Calculated properties

| formula | symmetry | functional | formation energy [eV per atom] |
|---|---|---|---|
| Ag2CSc2 | R-3m, No. 166 | DFT-r2SCAN | -0.35 |
| Pr2Te6Tl3Tm | C2/m, No. 12 | r2SCAN+rVV10 | -1.23 |
| BiSn2Sr2 | P4/mbm, No. 127 | r2SCAN+rVV10 | -0.73 |
| YAB (YAl3(BO3)4) | R32 | BLYP | -2.97 |
| CaO10P2V2 | Fdd2, No. 43 | r2SCAN+U | -2.73 |
| BaMg2Pt3 | P6/mmm, No. 191 | DFT-r2SCAN | -0.81 |
| Ca2Rh2Al | C2/c | DFT-r2SCAN | -0.67 |
| AlMo4 | I4/m, No. 87 | MS1 | -0.11 |